Calculated properties

[DFT (r2SCAN)] LaPd2SnSb [P4/nmm, #129]: E_hull = 91 meV per atom, cohesive energy (E_coh) = 4.46 eV/atom, electronic density of states at the Fermi level N(E_F) = 0.59 per eV per atom, γ_bare = 6.95 mJ/(mol K²), ρ = 8.54 g/cc, formation energy with SOC = -0.867 eV/atom
[DFT (r2SCAN)] CaIrCu [Imma, #74]: E_hull = 0.0 meV per atom, cohesive energy (E_coh) = 4.74 eV/atom, electronic density of states at the Fermi level N(E_F) = 0.57 per eV per atom, γ_bare = 4.05 mJ/(mol K²), ρ = 9.59 g/cc, formation energy with SOC = -0.370 eV/atom
[DFT (r2SCAN)] Ba12AgAu6 [Im-3]: E_hull = 50 meV per atom, cohesive energy (E_coh) = 3.02 eV/atom, electronic density of states at the Fermi level N(E_F) = 0.94 per eV per atom, γ_bare = 42.0 mJ/(mol K²), ρ = 6.04 g/cc, formation energy with SOC = -0.506 eV/atom
[DFT (r2SCAN)] Sr2AgAu3Ge4 [P-4m2, #115]: E_hull = 17 meV per atom, cohesive energy (E_coh) = 3.69 eV/atom, electronic density of states at the Fermi level N(E_F) = 0.35 per eV per atom, γ_bare = 8.4 mJ/(mol K²), ρ = 8.99 g/cc, formation energy with SOC = -0.486 eV/atom
[r2SCAN+rVV10] La2Al2I [P6_3/mmc, #194]: E_hull = 0.0 meV per atom, cohesive energy (E_coh) = 4.41 eV/atom, electronic density of states at the Fermi level N(E_F) = 0.36 per eV per atom, γ_bare = 4.25 mJ/(mol K²), ρ = 5.19 g/cc, formation energy with SOC = -0.929 eV/atom
[r2SCAN+rVV10] CsInH [R-3m]: E_hull = 0.0 meV per atom, cohesive energy (E_coh) = 2.21 eV/atom, electronic density of states at the Fermi level N(E_F) = 0.02 per eV per atom, γ_bare = 0.15 mJ/(mol K²), ρ = 4.53 g/cc
[DFT (r2SCAN)] Sc3Au4In [P4/mmm, #123]: E_hull = 77 meV per atom, cohesive energy (E_coh) = 4.29 eV/atom, electronic density of states at the Fermi level N(E_F) = 0.49 per eV per atom, γ_bare = 9.36 mJ/(mol K²), ρ = 11.14 g/cc, formation energy with SOC = -0.790 eV/atom
[DFT (r2SCAN)] YRu [P6_3/mmc, #194]: E_hull = 42 meV per atom, cohesive energy (E_coh) = 5.49 eV/atom, electronic density of states at the Fermi level N(E_F) = 0.39 per eV per atom, γ_bare = 1.82 mJ/(mol K²), ρ = 6.87 g/cc
[DFT (r2SCAN)] Mn2Au3Al3 [P63/mcm]: E_hull = 64 meV per atom, cohesive energy (E_coh) = 3.80 eV/atom, electronic density of states at the Fermi level N(E_F) = 0.27 per eV per atom, γ_bare = 5.20 mJ/(mol K²), ρ = 9.42 g/cc, formation energy with SOC = -0.388 eV/atom
[DFT (r2SCAN)] PdPtAg2 [P6_3/mmc, #194]: E_hull = 7 meV per atom, cohesive energy (E_coh) = 3.95 eV/atom, electronic density of states at the Fermi level N(E_F) = 0.43 per eV per atom, γ_bare = 4.04 mJ/(mol K²), ρ = 13.44 g/cc, formation energy with SOC = -0.065 eV/atom
[DFT (r2SCAN)] ScPd14Te [P4/mmm]: E_hull = 34 meV per atom, cohesive energy (E_coh) = 4.26 eV/atom, electronic density of states at the Fermi level N(E_F) = 0.89 per eV per atom, γ_bare = 33.8 mJ/(mol K²), ρ = 11.14 g/cc, formation energy with SOC = -0.275 eV/atom
[DFT (r2SCAN)] CeRePO [P4/nmm, #129]: E_hull = 26 meV per atom, cohesive energy (E_coh) = 6.39 eV/atom, electronic density of states at the Fermi level N(E_F) = 0.84 per eV per atom, γ_bare = 7.92 mJ/(mol K²), ρ = 9.41 g/cc, formation energy with SOC = -1.947 eV/atom
[DFT (r2SCAN)] La3Rh4Ga4 [I-43m]: E_hull = 46 meV per atom, cohesive energy (E_coh) = 4.93 eV/atom, electronic density of states at the Fermi level N(E_F) = 0.65 per eV per atom, γ_bare = 16.8 mJ/(mol K²), ρ = 8.07 g/cc
[r2SCAN+rVV10] Y8BTe3Se3 [R-3m, #166]: E_hull = 79 meV per atom, cohesive energy (E_coh) = 5.28 eV/atom, electronic density of states at the Fermi level N(E_F) = 0.53 per eV per atom, γ_bare = 18.9 mJ/(mol K²), ρ = 5.43 g/cc, formation energy with SOC = -1.497 eV/atom
[DFT (r2SCAN)] Zr3MnN [Cmcm]: E_hull = 30 meV per atom, cohesive energy (E_coh) = 5.87 eV/atom, electronic density of states at the Fermi level N(E_F) = 0.69 per eV per atom, γ_bare = 8.20 mJ/(mol K²), ρ = 6.58 g/cc
[DFT (r2SCAN)] Mg3Pd12Pt [P4/mmm, #123]: E_hull = 24 meV per atom, cohesive energy (E_coh) = 4.11 eV/atom, electronic density of states at the Fermi level N(E_F) = 1.18 per eV per atom, γ_bare = 44.3 mJ/(mol K²), ρ = 10.61 g/cc, formation energy with SOC = -0.357 eV/atom
[DFT (r2SCAN)] BaAl2Si2 [I4/mmm, #139]: E_hull = 130 meV per atom, cohesive energy (E_coh) = 3.95 eV/atom, electronic density of states at the Fermi level N(E_F) = 0.29 per eV per atom, γ_bare = 3.45 mJ/(mol K²), ρ = 3.68 g/cc
[DFT (r2SCAN)] PaRuPH [P4/nmm, #129]: E_hull = 0.0 meV per atom, cohesive energy (E_coh) = 5.51 eV/atom, electronic density of states at the Fermi level N(E_F) = 0.55 per eV per atom, γ_bare = 5.24 mJ/(mol K²), ρ = 11.01 g/cc, formation energy with SOC = -0.925 eV/atom
[DFT (r2SCAN)] Pd8InP2 [C2/m, #12]: E_hull = 42 meV per atom, cohesive energy (E_coh) = 4.34 eV/atom, electronic density of states at the Fermi level N(E_F) = 0.33 per eV per atom, γ_bare = 8.7 mJ/(mol K²), ρ = 10.13 g/cc
[r2SCAN+rVV10] Ag2PdBr5 [Cmcm]: E_hull = 30 meV per atom, cohesive energy (E_coh) = 2.64 eV/atom, electronic density of states at the Fermi level N(E_F) = 0.24 per eV per atom, γ_bare = 4.48 mJ/(mol K²), ρ = 5.51 g/cc
[DFT (r2SCAN)] Cu5Ag2 [C2/m]: E_hull = 85 meV per atom, cohesive energy (E_coh) = 3.52 eV/atom, electronic density of states at the Fermi level N(E_F) = 0.28 per eV per atom, γ_bare = 4.69 mJ/(mol K²), ρ = 9.61 g/cc
[DFT (r2SCAN)] Ba12SrAg6 [Im-3, #204]: E_hull = 19 meV per atom, cohesive energy (E_coh) = 2.45 eV/atom, electronic density of states at the Fermi level N(E_F) = 0.84 per eV per atom, γ_bare = 37.4 mJ/(mol K²), ρ = 4.31 g/cc
[r2SCAN+U] AlV2O4 [I4_1/amd, #141]: E_hull = 0.0 meV per atom, electronic density of states at the Fermi level N(E_F) = 0.12 per eV per atom, γ_bare = 1.89 mJ/(mol K²), ρ = 4.53 g/cc
[DFT (r2SCAN)] Li2CePaSe4 [P2/m]: E_hull = 40 meV per atom, cohesive energy (E_coh) = 4.64 eV/atom, electronic density of states at the Fermi level N(E_F) = 0.26 per eV per atom, γ_bare = 4.88 mJ/(mol K²), ρ = 5.91 g/cc, formation energy with SOC = -1.688 eV/atom
[DFT (r2SCAN)] TiPd8Sb2 [C2/m, #12]: E_hull = 43 meV per atom, cohesive energy (E_coh) = 4.35 eV/atom, electronic density of states at the Fermi level N(E_F) = 0.34 per eV per atom, γ_bare = 8.8 mJ/(mol K²), ρ = 10.58 g/cc, formation energy with SOC = -0.476 eV/atom
[DFT (r2SCAN)] La5In2 [Ibam, #72]: E_hull = 36 meV per atom, cohesive energy (E_coh) = 3.89 eV/atom, electronic density of states at the Fermi level N(E_F) = 0.95 per eV per atom, γ_bare = 15.68 mJ/(mol K²), ρ = 6.50 g/cc
[r2SCAN+rVV10] AgPd2Te6 [C2/m, #12]: E_hull = 82 meV per atom, cohesive energy (E_coh) = 3.17 eV/atom, electronic density of states at the Fermi level N(E_F) = 0.44 per eV per atom, γ_bare = 9.36 mJ/(mol K²), ρ = 7.22 g/cc, formation energy with SOC = -0.163 eV/atom
[DFT (r2SCAN)] CaMg3Au [P21/m]: E_hull = 50 meV per atom, cohesive energy (E_coh) = 2.50 eV/atom, electronic density of states at the Fermi level N(E_F) = 0.52 per eV per atom, γ_bare = 6.10 mJ/(mol K²), ρ = 4.31 g/cc, formation energy with SOC = -0.382 eV/atom
[DFT (r2SCAN)] LaNiC [P4_2/mmc, #131]: E_hull = 0.0 meV per atom, cohesive energy (E_coh) = 5.73 eV/atom, electronic density of states at the Fermi level N(E_F) = 0.37 per eV per atom, γ_bare = 2.61 mJ/(mol K²), ρ = 6.71 g/cc
[DFT (r2SCAN)] LuNiGa2 [Cmcm, #63]: E_hull = 0.0 meV per atom, cohesive energy (E_coh) = 4.35 eV/atom, electronic density of states at the Fermi level N(E_F) = 0.33 per eV per atom, γ_bare = 3.12 mJ/(mol K²), ρ = 9.55 g/cc
[DFT (r2SCAN)] ScMo2 [P6_3/mmc, #194]: E_hull = 37 meV per atom, cohesive energy (E_coh) = 5.06 eV/atom, electronic density of states at the Fermi level N(E_F) = 1.07 per eV per atom, γ_bare = 7.56 mJ/(mol K²), ρ = 7.25 g/cc
[DFT (r2SCAN)] TiNbMn [I4mm, #107]: E_hull = 68 meV per atom, cohesive energy (E_coh) = 4.80 eV/atom, electronic density of states at the Fermi level N(E_F) = 0.94 per eV per atom, γ_bare = 6.66 mJ/(mol K²), ρ = 7.28 g/cc